When sodium chlorate (NaClO₃) [P2₁3, #198] is calculated with DFT (r2SCAN), the mean on-site force constant Φ_ii of Na is 43 N/m, the mean on-site force constant Φ_ii of Cl is 814 N/m and the mean on-site force constant Φ_ii of O is 273 N/m.
We ran DFT (r2SCAN) on Pb₂(BO₃)Br [P321, #150] and found that its mean on-site force constant Φ_ii of Pb is 123 N/m, its mean on-site force constant Φ_ii of B is 592 N/m, its mean on-site force constant Φ_ii of O is 292 N/m and its mean on-site force constant Φ_ii of Br is 23 N/m.
When SrSc(BO₃)₂ [R-3, #148] is calculated with DFT (r2SCAN), the mean on-site force constant Φ_ii of Sr is 72 N/m, the mean on-site force constant Φ_ii of Sc is 137 N/m, the mean on-site force constant Φ_ii of B is 533 N/m and the mean on-site force constant Φ_ii of O is 274 N/m.
When Mg₂SnF₆ [P-31m, #162] is calculated with DFT (r2SCAN), the mean on-site force constant Φ_ii of Mg is 202 N/m, the mean on-site force constant Φ_ii of Sn is 88 N/m and the mean on-site force constant Φ_ii of F is 95 N/m.